Calculated properties

1. Fe-Pd-Cu-Al compound Fe$_{6}$PdCuAl$_{8}$ (P4/mmm): r2SCAN+DMFT at 600 K with a fixed double counting magnetic-ion PDOS normalized to the total DOS at the poorer DMFT gap edge (0 when the gap is absent or determined by a wide band) 0.00 %
2. YFe4Al8 (I4/mmm), j: 0.6, double counting: fixed, bands: r2scan, kelvin: 600: r2SCAN+DMFT at 600 K with J = 0.6 eV and a fixed double counting magnetic-ion PDOS normalized to the total DOS at the poorer DMFT gap edge (0 when the gap is absent or determined by a wide band) 0.00 %
3. vanadium manganese palladium phosphide (VMn$_{2}$PdP$_{2}$) (Pmc2$_{1}$): PBEsol+DMFT at 600 K with a fixed double counting magnetic-ion PDOS normalized to the total DOS at the poorer DMFT gap edge (0 when the gap is absent or determined by a wide band) 0.00 %
4. Co₉Ga₄Nd (No. 140), u: 7.9, double counting: fixed, bands: r2scan, kelvin: 600: r2SCAN+DMFT at 600 K with U = 7.9 eV and a fixed double counting (remark: 4f levels left out) magnetic-ion PDOS normalized to the total DOS at the poorer DMFT gap edge (0 when the gap is absent or determined by a wide band) 0.00 %
5. CaBe2Ge2-type Pt$_{2}$BaAs$_{2}$, double counting: fixed, bands: r2scan, kelvin: 600: r2SCAN+DMFT at 600 K with a fixed double counting magnetic-ion PDOS normalized to the total DOS at the poorer DMFT gap edge (0 when the gap is absent or determined by a wide band) 0.00 %
6. Gd-Ti-Fe compound GdTi$_{4}$Fe$_{5}$ (P4/mmm), double counting: fixed, bands: r2scan, kelvin: 600: r2SCAN+DMFT at 600 K with a fixed double counting magnetic-ion PDOS normalized to the total DOS at the poorer DMFT gap edge (0 when the gap is absent or determined by a wide band) 0.00 %
7. vanadium(IV) oxide (P4$_{2}$/m), u: 7.5, double counting: following, kelvin: 600: PBEsol+DMFT at 600 K with U = 7.5 eV magnetic-ion PDOS normalized to the total DOS at the poorer DMFT gap edge (0 when the gap is absent or determined by a wide band) 87 %
8. Y-Fe-Al compound YFeAl$_{2}$ (Cmcm), double counting: fixed, bands: r2scan, kelvin: 600: r2SCAN+DMFT at 600 K with a fixed double counting magnetic-ion PDOS normalized to the total DOS at the poorer DMFT gap edge (0 when the gap is absent or determined by a wide band) 0.00 %
9. Re3Fe (Pm-3m): r2SCAN+DMFT at 600 K with a fixed double counting magnetic-ion PDOS normalized to the total DOS at the poorer DMFT gap edge (0 when the gap is absent or determined by a wide band) 0.00 %